Calculated properties

Compound & Symmetry & Method & Result \\
\hline
Mn$_2$V$_3$O$_8$ & C2/m & r2SCAN+U shifted to the HSE06 gap & theoretical E$_{onset}$ − E$_g$ 0.15 eV; direct absorption edge (α = 10 μm⁻¹) 2.74 eV; α$_{dir}$(589 nm) 0.00 per μm; theoretical maximum power conversion efficiency of a 0.5 μm thick solar cell from direct absorption 12.9 % \\
LuVO$_3$ perovskite & - & r2SCAN+U shifted to the HSE06 gap & theoretical E$_{onset}$ − E$_g$ 0.02 eV; direct absorption edge (α = 10 μm⁻¹) 2.99 eV; α$_{dir}$(589 nm) 0.00 per μm; theoretical maximum power conversion efficiency of a 0.5 μm thick solar cell from direct absorption 12.1 % \\
Ag$_3$Hg$_2$In$_3$Te$_8$ & P$\bar{4}$ & r2SCAN+rVV10 shifted to the HSE06 gap & theoretical E$_{onset}$ − E$_g$ 0.08 eV; direct absorption edge (α = 10 μm⁻¹) 1.90 eV; α$_{dir}$(589 nm) 17 per μm; theoretical maximum power conversion efficiency of a 0.5 μm thick solar cell from direct absorption 21.6 % \\
CsRb$_2$SbSe$_4$ & I$\bar{4}$ & r2SCAN+rVV10 shifted to the HSE06 gap & theoretical E$_{onset}$ − E$_g$ 0.35 eV; direct absorption edge (α = 10 μm⁻¹) 3.16 eV; α$_{dir}$(589 nm) 0.00 per μm; theoretical maximum power conversion efficiency of a 0.5 μm thick solar cell from direct absorption 4.6 % \\
K$_3$NaPa$_2$Te$_6$ & C2/m & r2SCAN+rVV10 shifted to the HSE06 gap & theoretical E$_{onset}$ − E$_g$ 0.04 eV; direct absorption edge (α = 10 μm⁻¹) 3.78 eV; α$_{dir}$(589 nm) 0.00 per μm; theoretical maximum power conversion efficiency of a 0.5 μm thick solar cell from direct absorption 5.9 % \\
In$_3$ICl$_2$ & I4/mmm & r2SCAN+rVV10 shifted to the HSE06 gap & theoretical E$_{onset}$ − E$_g$ 0.46 eV; direct absorption edge (α = 10 μm⁻¹) 2.51 eV; α$_{dir}$(589 nm) 5.8 per μm; theoretical maximum power conversion efficiency of a 0.5 μm thick solar cell from direct absorption 23.0 % \\
Ca$_2$SnSe$_3$ & P$\bar{3}$m1 & r2SCAN+rVV10 shifted to the HSE06 gap & theoretical E$_{onset}$ − E$_g$ 0.45 eV; direct absorption edge (α = 10 μm⁻¹) 3.08 eV; α$_{dir}$(589 nm) 0.59 per μm; theoretical maximum power conversion efficiency of a 0.5 μm thick solar cell from direct absorption 16.3 % \\
BiGaAl$_2$S$_6$ & C2/c & r2SCAN shifted to the HSE06 gap + SOC & theoretical E$_{onset}$ − E$_g$ 0.00 eV; direct absorption edge (α = 10 μm⁻¹) 2.93 eV; α$_{dir}$(589 nm) 0.00 per μm; theoretical maximum power conversion efficiency of a 0.5 μm thick solar cell from direct absorption 14.6 % \\
CaAlSnH & P3m1 & r2SCAN shifted to the HSE06 gap & theoretical E$_{onset}$ − E$_g$ 0.77 eV; direct absorption edge (α = 10 μm⁻¹) 1.98 eV; α$_{dir}$(589 nm) 15 per μm; theoretical maximum power conversion efficiency of a 0.5 μm thick solar cell from direct absorption 12.7 % \\
Bi$_3$SBr$_7$ & P3m1 & r2SCAN shifted to the HSE06 gap + SOC & theoretical E$_{onset}$ − E$_g$ 0.14 eV; direct absorption edge (α = 10 μm⁻¹) 2.59 eV; α$_{dir}$(589 nm) 0.00 per μm; theoretical maximum power conversion efficiency of a 0.5 μm thick solar cell from direct absorption 14.3 % \\
K3EuF7 & Cm & r2SCAN shifted to the HSE06 gap & theoretical E$_{onset}$ − E$_g$ 0.10 eV; direct absorption edge (α = 10 μm⁻¹) 1.59 eV; theoretical maximum power conversion efficiency of a 0.5 μm thick solar cell from direct absorption 29.1 % \\
Ba$_2$Zr$_6$BCl$_{17}$ & I4/m & r2SCAN+rVV10 shifted to the HSE06 gap & theoretical E$_{onset}$ − E$_g$ 0.04 eV; direct absorption edge (α = 10 μm⁻¹) 1.94 eV; α$_{dir}$(589 nm) 1.5 per μm; theoretical maximum power conversion efficiency of a 0.5 μm thick solar cell from direct absorption 16.2 % \\